We ran HSEsol on cubic Ni2NbSn (Fm-3m, no. 225) and found that its cell volume (Z = 4) is 224.6 Å³.

When tetragonal KAuF4 (I4/mcm, no. 140) is calculated with optB88-vdW, the cell volume (24 atoms) is 413.3 Å³.